Computed values

Q: What does DFT (r2SCAN) give for Pb3Zn3WO6(PO4)2 in P321?
A: The n (E ⊥ c) is 2.019 and the refractive index for polarisation parallel to the c-axis is 1.980.

Task: estimate the r2SCAN and r2SCAN+rVV10 result for pharmacolite (CaHAsO4·2H2O).
Answer: refractive index n for polarisation along θ = 6° from z, φ = 0° from x 1.605, refractive index n for polarisation along θ = 84° from z, φ = 180° from x 1.620 and refractive index for polarisation parallel to the b-axis 1.621
As measured, CaHAsO4·2H2O (Cc) has a refractive index of 1.589 (pharmacolite, at 589 nm, single listed index).

Q: What does DFT (r2SCAN) give for Mg2TaN3 in Cmc21, orthorhombic?
A: The refractive index n_a (E ∥ a) is 2.208, the refractive index for polarisation parallel to the b-axis is 2.170 and the refractive index for polarisation parallel to the c-axis is 2.253.

Task: estimate the r2SCAN and r2SCAN+rVV10 result for ordered W0.5Mo0.5Se2 in Cmm2, orthorhombic.
Answer: refractive index n_a (E ∥ a) 3.885, refractive index for polarisation parallel to the b-axis 2.473 and refractive index for polarisation parallel to the c-axis 3.855

Q: What does DFT (r2SCAN) give for KBS4O12Cl4 in Cc, monoclinic?
A: The refractive index n for polarisation along θ = 22° from z, φ = 180° from x is 1.463, the refractive index for polarisation parallel to the b-axis is 1.469 and the refractive index n for polarisation along θ = 68° from z, φ = 0° from x is 1.511.

Task: estimate the DFT (r2SCAN) result for AgInGeSe4 in I-4, tetragonal.
Answer: n (E ⊥ c) 2.655 and refractive index for polarisation parallel to the c-axis 2.678

Q: What does DFT (r2SCAN) give for chalcopyrite MgSiN2?
A: The n (E ⊥ c) is 2.017 and the refractive index for polarisation parallel to the c-axis is 2.082.

Q: What does r2SCAN and r2SCAN+rVV10 give for InAlSe3 in Cmc21?
A: The refractive index n_a (E ∥ a) is 2.679, the refractive index for polarisation parallel to the b-axis is 2.403 and the refractive index for polarisation parallel to the c-axis is 2.689.